CsNa2BiCl6 (R3) by r²SCAN+rVV10 => formation energy per atom -1.83 eV per atom
CoPdTi₆ (#139) by HSE06 => mean atomic volume 15.5 Å^3/atom
ZrO₂ (100) (Pca2₁) grown on Ag₂BaSnS₄ (001) (I222) by r²SCAN+rVV10 with HSE06 band edges => ΔEv (ZrO₂ relative to Ag₂BaSnS₄) -2.60 eV, ΔEc (ZrO₂ relative to Ag₂BaSnS₄) 1.58 eV
C₄H₈N₁₀O₄ (#14) by r²SCAN with spin–orbit coupling => SOC-induced valence-band spin splitting 0.00 meV, VB spin-splitting coefficient α 0.00 eV Å, magnitude of the conduction-band spin splitting 0.00 meV, conduction band spin splitting parameter αc 0.00 eV Å